Within anisotropic Eliashberg theory in r2SCAN, Ta₂Nb₂In (I4/mmm) is found to have an anisotropic Migdal–Eliashberg critical temperature Tc calculated with r²SCAN of 2.2 K.